Computed values

LDA gives Zn2MgS3 in I-4m2 (remark: doubtful: it includes the strain energy of another functional's geometry) a formation energy from the elements of -1.10 eV per atom.
PBE predicts that Hf3Rh2IrBi3 in I-4m2 has a formation energy from the elements of -0.61 eV per atom.
In experiments on BiBr3 (P21/c), the formation enthalpy is -276 kJ/mol (298 K). HSE06+D3 gives BiBr3 in R-3 a formation energy from the elements of -0.76 eV per atom.
r²SCAN predicts that Mn4Cu3LaO12 in P-1 has a formation energy from the elements of -1.87 eV per atom.